r2SCAN meta-GGA predicts that monoclinic Ta2Nb3Mo2 in C2/m, monoclinic has a minimum Nb–Mo interatomic distance of 2.75 Å and a minimum Ta–Mo interatomic distance of 2.78 Å.